With r2SCAN+rVV10, we obtain for glassy zirconium magnesium strontium oxynitride (Zr0.8Mg0.12Sr0.08O1.643N0.105) (remark: a learned potential made the glass; this method failed its lab check; its conductivities tend to be low) a vibrational thermal conductivity at 600 K in the Allen–Feldman model of 1.15 W/(m K).
Calculations on Zn6STe5 (P3m1, #156) with PBEsol+D3(BJ) yield a reciprocal of the direction-averaged inverse hole effective mass of 0.216 m_0.
Calculations on V(Se) in Mg3Te2Se (Cc, #9) with HSE yield a charge-state transition level (2+/0) referenced to the VBM of 1.56 eV, a charge-state transition level (2+/0) under the CBM of 1.64 eV, a charge-state transition level (0/−) referenced to the VBM of 2.98 eV and a charge-state transition level (0/−) under the CBM of 0.22 eV.
With r2SCAN+U and HSE06, we obtain for ErVO3 (Pnma) a frequency of the most intense IR-active phonon of 382 cm-1, a maximum IR mode intensity of 666 km/mol and an infrared intensity sum of 4836 km/mol.
Calculations on C20H24Cl2N8Ru (I4) with r2SCAN+rVV10 shifted to the HSE06 gap yield a refractive index perpendicular to the c axis at 589 nm of 2.11 and a refractive index along the c axis at 589 nm of 1.77.
With r²SCAN, we obtain for Rh2Ir2Pt (P-3m1, #164) a ρ × λ (worst axis) of 5.27 ×10⁻¹⁶ Ω m².
With r²SCAN, we obtain for Mg2GeSe4 (Pnma) a main component Vzz of the EFG tensor at Ge of -1.39 ×10²¹ V/m², a Ge-site field-gradient asymmetry parameter of 0.31, a magnitude of e²qQ/h at the Ge site of 6.61 MHz and a position of the highest-frequency peak in the germanium NQR spectrum of 1.09 MHz.
With r²SCAN, we obtain for Nb3CuAl3Si2 (P-62m, #189) a Nb 4d projected DOS at the Fermi level (states/eV per Nb atom) of 1.11, a Cu 3d projected DOS at the Fermi level (states/eV per Cu atom) of 0.10, an Al 3p projected DOS at the Fermi level (states/eV per Al atom) of 0.16 and a Si 3p projected DOS at the Fermi level (states/eV per Si atom) of 0.066.
With r2SCAN+rVV10 with HSE06 band edges, we obtain for hexagonal BaTiSi3O9(0001) covered by trigonal CaMg2As2(0001) a valence band offset ΔEv (positive if lower in the substrate) of 2.92 eV and a conduction band offset ΔEc (positive if lower in the substrate) of -0.30 eV.
Calculations on CaGa2Te4 (Cccm, #66) with r2SCAN+rVV10 yield a ΔHf of -0.8 eV per atom.
With r2SCAN+rVV10 with HSE06 band edges, we obtain for Te(i) in Mg2HgTe3 (Cc, #9) (in the growth regime where the defect forms most readily) (remark: further charges may be stable) a defect formation energy at the valence band maximum (q = +4) of 1.18 eV, a defect formation energy at the valence band maximum (q = +3) of 0.86 eV, a defect formation energy at the valence band maximum (q = +2) of 0.90 eV, a defect formation energy at the valence band maximum (q = +1) of 1.31 eV, a defect formation energy at the valence band maximum (q = 0) of 1.61 eV and a defect formation energy at the valence band maximum (q = -1) of 4.27 eV.
With r²SCAN, we obtain for PdTi6N4 (Cmcm, #63) a Pd 4d projected DOS at the Fermi level (states/eV per Pd atom) of 0.24, a Ti 3d projected DOS at the Fermi level (states/eV per Ti atom) of 0.65 and a N 2p projected DOS at the Fermi level (states/eV per N atom) of 0.064.